{"compound": "In2HfBr5Cl", "space_group": "I4mm", "method": "HSE", "theoretical bandgap [eV]": 3.56}
{"compound": "AgSbTe", "space_group": "C2/m", "method": "r²SCAN", "theoretical density [g cm⁻³]": 6.68, "ΔE vs. competing phases [meV/atom]": 45, "cohesive energy [eV/atom]": 2.60, "DOS(E_F) [per eV per atom]": 0.20}
{"compound": "GaAl2N3", "space_group": "Cc", "system": "N_Ga defect", "method": "r²SCAN with HSE06 band edges", "(+/2+) defect level above the top of the valence band [eV]": 1.14, "(+/2+) defect level below the bottom of the conduction band [eV]": 3.43, "(0/+) defect level above the top of the valence band [eV]": 2.17, "(0/+) defect level below the bottom of the conduction band [eV]": 2.39, "(-/0) defect level above the top of the valence band [eV]": 2.53, "(-/0) defect level below the bottom of the conduction band [eV]": 2.04}
{"compound": "SrScPuO6", "space_group": "P-31c", "method": "r²SCAN", "incompressibility [GPa]": 87}
{"compound": "tantalum(V) oxide", "space_group": "C2/m", "method": "r²SCAN", "average Bader charge of Ta [e]": 3.07, "average Bader charge of O [e]": -1.23}
{"compound": "hexagonal Mg(0001)/cubic LuS(100) stack", "method": "r²SCAN+rVV10", "work per unit area to separate the interface into two free surfaces [J m⁻²]": 0.899, "minimum distance across the interface d_min [Å]": 2.85, "Φ(Mg) − Φ(LuS) [eV]": 1.40}
{"compound": "Hg4O2TeS", "space_group": "Cm", "method": "GGA-PBEsol", "remark": "doubtful: the cell and its end members may not have kept one structure", "enthalpy of mixing ΔH_mix from the Cm end members Hg2OS and Hg2OTe [meV/atom]": -2.564}
{"compound": "NbMo2Se4S2", "space_group": "R3m", "method": "r²SCAN+rVV10", "barycentre of the filled part of the S 3p band referenced to the Fermi energy [eV]": -3.20}
{"compound": "C6H4MoN6O8Zn2", "space_group": "I-42m", "method": "r²SCAN and r²SCAN+rVV10", "remark": "signs depend on the cell's orientation", "Pockels tensor component r63 (electronic part) [pm/V]": 0.20, "Pockels tensor component r41 (electronic part) [pm/V]": 0.18}
{"compound": "La2Pt5Zn3", "space_group": "Ibam", "method": "r²SCAN", "first-neighbor distance r(Pt–Zn) [Å]": 2.50, "first-neighbor distance r(La–Pt) [Å]": 3.04}
{"compound": "Ti3PdO", "space_group": "Cmcm", "method": "r²SCAN", "lightness in the CIE L*a*b* color space": 81, "a* coordinate in CIELAB color space": 1, "CIE b*": 6, "chroma C*": 6}
{"compound": "amorphous (Al2O3)0.331(SiO2)0.621(Y2O3)0.048", "method": "HSE", "remark": "a learned potential made the glass", "theoretical bandgap with tail states [eV]": 5.666}
{"compound": "1T-palladium ditelluride", "method": "r²SCAN+rVV10", "E_exf per unit area [meV/Å²]": 38.3, "exfoliation energy excluding the vdW contribution [meV/Å²]": 18.93}
{"compound": "SrAgAuGa2", "space_group": "Imm2", "method": "r²SCAN", "4p-projected electron count per Ga site in the occupied bands": 2.6, "barycentre of the filled part of the Ga 4p band referenced to the Fermi energy [eV]": -2.84}
{"compound": "Rb3ZnH5", "space_group": "I4/mcm", "system": "conduction electrons", "method": "r²SCAN + SOC", "Seebeck coefficient at 600 K and a carrier concentration of 1e+18 cm⁻³ [μV K⁻¹]": -652, "Seebeck coefficient at 600 K and a carrier concentration of 1e+19 cm⁻³ [μV K⁻¹]": -454, "Seebeck coefficient at 600 K and a carrier concentration of 1e+20 cm⁻³ [μV K⁻¹]": -260, "Seebeck coefficient at 600 K and a carrier concentration of 1e+21 cm⁻³ [μV K⁻¹]": -96}
{"compound": "ZrFeSi2", "space_group": "Cmce", "method": "r²SCAN", "remark": "metallic, and in good metals electrons carry most of the heat", "ratio of bulk to shear moduli (K/G)": 1.34, "longitudinal wave velocity [km/s]": 6.90, "transverse wave speed c_T [km/s]": 4.22, "average sound speed v_avg [km/s]": 4.66, "Debye temperature [K]": 571, "κ_min [W/m-K]": 1.4}